Computed values

- bcc W(110) on top of orthorhombic Pt2Ge3(100): r²SCAN+rVV10 work of separation W_sep 4.03 J/m², d_min (film–substrate) 2.49 Å, interfacial contact potential 0.261 eV
- hexagonal WS2(0001) on top of trigonal CaMg2Bi2(0001): r²SCAN+rVV10 work of separation W_sep 0.395 J/m², d_min (film–substrate) 2.78 Å